DFT (r2SCAN) run on NbV2Al2 [C2/m] finished: reflectance (450 nm) = 53 %, reflectance (550 nm) = 52 %, reflectance (633 nm) = 55 %, reflectance (650 nm) = 55 %
DFT (r2SCAN) run on SrPdAg2In [Imm2] finished: reflectance (450 nm) = 56 %, reflectance (550 nm) = 68 %, reflectance (633 nm) = 75 %, reflectance (650 nm) = 76 %
r2SCAN+rVV10 run on CaMgBi [I4/mmm] finished: reflectance (450 nm) = 47 %, reflectance (550 nm) = 46 %, reflectance (633 nm) = 45 %, reflectance (650 nm) = 45 %
DFT (r2SCAN) run on YPt3Ga2 [P6/mmm] finished: reflectance (450 nm) = 46 %, reflectance (550 nm) = 57 %, reflectance (633 nm) = 57 %, reflectance (650 nm) = 57 %
DFT (r2SCAN) run on WMo2MnB4 [Amm2] finished: reflectance (450 nm) = 52 %, reflectance (550 nm) = 58 %, reflectance (633 nm) = 58 %, reflectance (650 nm) = 58 %
DFT (r2SCAN) run on PdAu5Zn8 [I-4] finished: reflectance (450 nm) = 81 %, reflectance (550 nm) = 84 %, reflectance (633 nm) = 85 %, reflectance (650 nm) = 85 %
DFT (r2SCAN) run on Y2NiRuGa4 [Amm2] finished: reflectance (450 nm) = 45 %, reflectance (550 nm) = 51 %, reflectance (633 nm) = 54 %, reflectance (650 nm) = 54 %
r2SCAN+rVV10 run on Ag2ICl2 [Immm] finished: reflectance (450 nm) = 8 %, reflectance (550 nm) = 48 %, reflectance (633 nm) = 57 %, reflectance (650 nm) = 56 %
r2SCAN+rVV10 run on La8NSe4S3 [R-3m] finished: reflectance (450 nm) = 15 %, reflectance (550 nm) = 11 %, reflectance (633 nm) = 46 %, reflectance (650 nm) = 52 %
DFT (r2SCAN) run on Y4IrSe2S [Imma] finished: reflectance (450 nm) = 35 %, reflectance (550 nm) = 27 %, reflectance (633 nm) = 19 %, reflectance (650 nm) = 17 %
DFT (r2SCAN) run on Cu2Au2Ge [C2/m] finished: reflectance (450 nm) = 57 %, reflectance (550 nm) = 62 %, reflectance (633 nm) = 65 %, reflectance (650 nm) = 67 %
DFT (r2SCAN) run on IrCu4Zn4 [I4/mmm] finished: reflectance (450 nm) = 58 %, reflectance (550 nm) = 67 %, reflectance (633 nm) = 67 %, reflectance (650 nm) = 67 %